First-principles data

At the r2SCAN level, Sr4TiN4 (P-1) shows an average Bader charge of Sr of 1.41 e, an average Bader charge of Ti of 1.90 e and an average Bader charge of N of -1.88 e.
According to r²SCAN+U, Mg30MnNbO32 (P4/mmm) has an average Bader charge of Mg of 1.74 e, an average Bader charge of Mn of 1.46 e, an average Bader charge of Nb of 1.38 e and an average Bader charge of O of -1.72 e.
According to r²SCAN+U, Bi2MnF8 (C2/m) has an average Bader charge of Bi of 2.29 e, an average Bader charge of Mn of 1.69 e and an average Bader charge of F of -0.79 e.
At the r2SCAN level, Rh5Ga2Sb (Pbam) shows an average Bader charge of Rh of -0.42 e, an average Bader charge of Ga of 0.67 e and an average Bader charge of Sb of 0.75 e.
At the r²SCAN+rVV10 level, BaMgAs2 (I4/mmm) shows an average Bader charge of Ba of 1.33 e, an average Bader charge of Mg of 1.58 e and an average Bader charge of As of -1.45 e.
At the r²SCAN+rVV10 level, Na2CaCeBr8 (P2/m) shows an average Bader charge of Na of 0.88 e, an average Bader charge of Ca of 1.57 e, an average Bader charge of Ce of 2.07 e and an average Bader charge of Br of -0.67 e.
According to r2SCAN, YBi3V4O16 (C222) has an average Bader charge of Y of 2.33 e, an average Bader charge of Bi of 2.16 e, an average Bader charge of V of 2.26 e and an average Bader charge of O of -1.11 e.
According to r2SCAN, CuAsO4 (C2/c) has an average Bader charge of Cu of 1.39 e, an average Bader charge of As of 2.81 e and an average Bader charge of O of -1.05 e.
At the r2SCAN level, MnPdSi (Pnma) shows an average Bader charge of Mn of 0.79 e, an average Bader charge of Pd of -0.91 e and an average Bader charge of Si of 0.13 e.
At the r²SCAN+rVV10 level, BS2F3 (C2/c) shows an average Bader charge of B of 2.51 e, an average Bader charge of S of 0.02 e and an average Bader charge of F of -0.85 e.
According to r2SCAN, Cs3NaAg2F9 (P-3m1) has an average Bader charge of Cs of 0.92 e, an average Bader charge of Na of 0.91 e, an average Bader charge of Ag of 1.39 e and an average Bader charge of F of -0.72 e.
At the r2SCAN level, Ti5NiRh4 (P4/mmm) shows an average Bader charge of Ti of 1.41 e, an average Bader charge of Ni of -1.19 e and an average Bader charge of Rh of -1.47 e.
According to r2SCAN, Mn3B2 (P4/mbm) has an average Bader charge of Mn of 0.54 e and an average Bader charge of B of -0.80 e.
According to r2SCAN, NiFeTe3 (P-6c2) has an average Bader charge of Ni of 0.12 e, an average Bader charge of Fe of 0.51 e and an average Bader charge of Te of -0.21 e.
At the r²SCAN+U level, CoSb2O4 (P4_2/m) shows an average Bader charge of Co of 1.42 e, an average Bader charge of Sb of 1.89 e and an average Bader charge of O of -1.30 e.
At the r2SCAN level, Sr2AgF6 (Cmce) shows an average Bader charge of Ag of 1.25 e, an average Bader charge of Sr of 1.73 e and an average Bader charge of F of -0.79 e.